First-principles data

Compound	Space group	Functional	Remark	Result
LiCu2F6	P321	SevenNet-l3i5 (machine-learned potential)	-	unit cell volume 97.51 Å³; number of formula units Z 1
Fe4Pt3Pd2	C2/m	EAM (force field)	-	volume of the conventional unit cell 236.2 Å³; number of atoms in the cell 18
Pb4ZnS4Se	R3m	DFT (PBEsol)	-	cell volume (hexagonal axes, Z = 3) 919.8 Å³; volume per atom 30.66 Å³
K2AgAuSe2	Amm2	DFT (r2SCAN)	-	volume of the conventional unit cell (12 atoms) 327.2 Å³
Sc4AsSe4	I4/m	DFT (PBEsol)	-	cell volume 388.1 Å³; number of atoms in the cell 18
TiSe2	P21/c	DFT (PBEsol)	-	unit cell volume (12 atoms) 241.8 Å³
Ti2IrRhCo2Al2	P-4m2	PET-OMat-S (machine-learned potential)	-	conventional cell volume (8 atoms) 108.4 Å³
InB5N6	Cm	DFT (PBEsol)	-	cell volume 187.6 Å³; number of formula units Z 2
LaSc5Rh4	P4/mmm	PET-OMat-S (machine-learned potential)	-	cell volume 193.9 Å³; number of atoms in the cell 10
Mn(BF4)F	C2/c	r²SCAN+U	-	cell volume V (28 atoms) 367.1 Å³
α-Cd3P2	P4_2/nmc	MACE-MPA-0 (machine-learned potential)	-	unit cell volume (40 atoms) 984.4 Å³
Y2ZnSe4 spinel	-	MACE-MPA-0 (machine-learned potential)	-	cell volume (56 atoms) 1549 Å³
SnFe3Ge2	P6/mmm	hybrid DFT (HSE06)	-	unit cell volume 99.98 Å³; number of atoms in the cell 6
W6ZnSiSe6	P-6	PET-MAD-S 1.6 (machine-learned potential)	-	unit-cell volume (Z = 1) 267.0 Å³; volume per atom 19.07 Å³
Pt9Cd2In	P-3m1	HSEsol+SOC	-	unit-cell volume (12 atoms) 186.9 Å³
Ti5In4Ga	P4/mmm	DFT (PBEsol)	-	unit cell volume (10 atoms) 177.2 Å³
HfTaNbC3	P4mm	PET-OMat-S (machine-learned potential)	-	unit cell volume (12 atoms) 140.3 Å³
IrPd3	Pm-3m	PET-OMAD-S (machine-learned potential)	-	unit cell volume 57.25 Å³; number of formula units Z 1
Ti2PdAl3	R-3m	MACE-MPA-0 (machine-learned potential)	-	volume of the unit cell (hexagonal axes) 284.7 Å³; number of atoms in the cell 18; volume per atom 15.82 Å³
FeRu2B3	R32	hybrid DFT (HSE06)	-	unit cell volume (hexagonal axes, Z = 3) 166.7 Å³
HfZrTa2W2	Pmma	DFT (PBEsol)	-	volume of the unit cell 224.8 Å³; number of formula units Z 2; volume per atom 18.73 Å³
MoCu5	R-3c	DFT (PBEsol)	-	cell volume V (hexagonal axes, Z = 6) 436.3 Å³
Ti2GaN	P63/mmc	DFT (r2SCAN)	-	conventional cell volume (8 atoms) 103.1 Å³
Ca5MgTe5S	Cm	SevenNet-l3i5 (machine-learned potential)	-	unit cell volume 726.3 Å³; number of atoms in the cell 24; volume per atom 30.26 Å³
Y6CuSe3S2	C2/m	DFT (PBEsol)	-	volume of the conventional unit cell (Z = 2) 528.7 Å³
Ba2Sr2PBr5	Immm	DFT (r2SCAN)	doubtful: two programs disagree under PBEsol	cell volume (20 atoms) 727.0 Å³
ScGaAl2N4	Pmm2	PET-OMat-S (machine-learned potential)	-	unit cell volume 95.00 Å³; number of formula units Z 1
NiCu3	Pmm2	EAM (force field)	-	unit-cell volume (4 atoms) 47.14 Å³
ZnIn2ZrN4	I-4	PBEsol0	-	volume of the unit cell (Z = 2) 227.4 Å³
CaPbTi2O5Se	Amm2	DFT (PBE)	-	unit-cell volume (Z = 2) 319.0 Å³; volume per atom 15.95 Å³
KAgTeBr6	P312	r²SCAN+rVV10	-	unit-cell volume 307.8 Å³; number of formula units Z 1
TiW3Cu4	I4mm	vdW-DF-cx	-	conventional cell volume (16 atoms) 222.4 Å³